formula & space group & system & theory & remark & result \\
\hline
Mn4 Ni15 Pd1 & P4/mmm & - & r2SCAN & - & volume magnetization μ$_{0M}$ 1.30 T; spin polarization at the Fermi level -51 % \\
cubic Y$_2$O$_3$ & Ia$\bar{3}$ & Ba$_\text{Y}$, 8a position with (x, y, z) = (0, 0, 0) & DD-RSH-CAM & further charges may be stable & acceptor level (0/−) above E$_v$ 2.01 eV; acceptor level (0/−) below E$_c$ 5.05 eV \\
Al1 B4 N5 & I$\bar{4}$ & - & GFN1-xTB (tight binding) & - & harmonic average of the effective mass of holes over crystal directions 0.868 m_e; shear modulus (VRH average) 217.5 GPa; modulus of elasticity (Hill average) 524.9 GPa; elastic tensor component C$_{11}$ 555.4 GPa; elastic tensor component C$_{12}$ 147.1 GPa \\
Ti3TaAl2N2 & P3m1 & neutral N interstitial, 32-atom cell & r2SCAN & - & density of states N(E) averaged over approximately E$_F$ ± 0.4 eV 0.399 states/eV per atom \\